Computed values

formula, symmetry, method, result
SbAsS₃, Pnma, r2SCAN+rVV10, unit cell volume 473.2 Å³; number of atoms in the cell 20
Nb₃VRh₄In₂, Amm2, HSE06, volume of the conventional unit cell 325.6 Å³; number of atoms in the cell 20
Sr₂OsO₃, Immm, r2SCAN, unit-cell volume (Z = 2) 181.9 Å³
SrPdTe, P6̄m2, AM05+SOC, unit-cell volume (Z = 1) 78.24 Å³; volume per atom 26.08 Å³
VCo₂Ge, Fm3̄m, PBE, cell volume V (16 atoms) 193.0 Å³
Ru₄Al₁₃, C2/m, r2SCAN, unit cell volume (34 atoms) 515.1 Å³
HfZrAg₂, P4mm, optB88-vdW, conventional cell volume 79.00 Å³; number of formula units Z 1; volume per atom 19.75 Å³
CsCl-type uranium antimonide, -, r2SCAN, unit cell volume 53.12 Å³; number of atoms in the cell 2; volume per atom 26.56 Å³
Ti5N6, Cmmm, r2SCAN, unit cell volume 219.6 Å³; number of atoms in the cell 22; volume per atom 9.980 Å³
RhPtBe₄, F222, r2SCAN, unit cell volume 243.4 Å³; number of atoms in the cell 24
Hf₂CSi, Imm2, r2SCAN, cell volume (8 atoms) 116.2 Å³
CsFeSe₂, C2/m, r2SCAN+rVV10, unit-cell volume 495.0 Å³; number of formula units Z 4
K₂SrIn₇, Cmcm, r2SCAN, unit cell volume 1208 Å³; number of atoms in the cell 40
Bi₄Se₃S₃, Pmc2₁, r2SCAN+rVV10, cell volume V 531.8 Å³; number of formula units Z 2
Li₃Co₄SbO₈, C2/m, PBE+U, cell volume V 315.2 Å³; number of atoms in the cell 32; volume per atom 9.850 Å³
BaNi₂SbAs, I4mm, PET-OMat-S (machine-learned potential), volume of the conventional unit cell (10 atoms) 219.7 Å³
CsLiSe, P6̄m2, LDA, cell volume V 85.49 Å³; number of formula units Z 1; volume per atom 28.50 Å³
Ti₂InN, R3̄m, HSE06, "cell volume V (hexagonal axes, 12 atoms) 169.6 Å³; volume per atom 14.13 Å³"
CoNiAg, P3m1, PBEsol, volume of the conventional unit cell 37.92 Å³; number of atoms in the cell 3
LuAuSn, P6₃mc, LDA, cell volume V 128.3 Å³; number of formula units Z 2
trigonal barium disilicide, -, OFR2, unit cell volume 74.82 Å³; number of atoms in the cell 3
GeSb₄S₇, P2₁/m, r2SCAN+rVV10, volume of the unit cell 583.9 Å³; number of atoms in the cell 24; volume per atom 24.33 Å³
In2Mo3O12, R3, r2SCAN, volume of the unit cell (hexagonal axes) 1042 Å³; number of formula units Z 3
Sn2PbSi5, P-42m, SevenNet-0 (machine-learned potential), unit cell volume (8 atoms) 212.2 Å³
SrSbO₃, R3, PBEsol, volume of the unit cell (hexagonal axes) 459.9 Å³; number of atoms in the cell 30
Ge3Sn2SiN8, Pm, PBEsol+D3, unit-cell volume (14 atoms) 187.4 Å³; volume per atom 13.38 Å³
Cu2GaAlS2Se2, C2, MACE-MPA-0 (machine-learned potential), volume of the unit cell 330.6 Å³; number of atoms in the cell 16; volume per atom 20.66 Å³
Pd₆Ag₂B, Fm3̄m, r2SCAN, cell volume 530.6 Å³; number of formula units Z 4; volume per atom 14.74 Å³
ScPd₅Si, P4/mmm, PET-MAD-S 1.6 (machine-learned potential), volume of the conventional unit cell 108.6 Å³; number of atoms in the cell 7
Nb₄Co₂C, Fd3̄m, r2SCAN, unit-cell volume (Z = 16) 1595 Å³
KLuTiO₄, Pnma, r2SCAN, volume of the conventional unit cell 422.5 Å³; number of formula units Z 4
Pd₂AgGa, P4/mmm, r2SCAN, conventional cell volume 60.81 Å³; number of atoms in the cell 4